According to DFT (PBE), a free-standing 2D crystal of Ge<sub>4</sub>Te<sub>3</sub>Se has an energy of mixing from GeSe and GeTe as such sheets of 5.914 meV/atom.